- Mo₅P₄ (space group I4/m): r2SCAN unscreened plasma energy of free electrons 3.55 eV, least unscreened plasma energy over polarisations 2.44 eV, lowest plasmon 22.82 eV, sunlight absorbed by an opaque piece 47 %, daylight through a 10 nm film 19 %, width of hyperbolic range 0.00 eV
- ScPdIn (space group P-62m): r2SCAN unscreened plasma energy of free electrons 3.52 eV, least unscreened plasma energy over polarisations 2.76 eV, lowest plasmon 11.70 eV, plasmonic quality −ε1/ε2 at 633 nm 0.26, sunlight absorbed by an opaque piece 44 %, daylight through a 10 nm film 27 %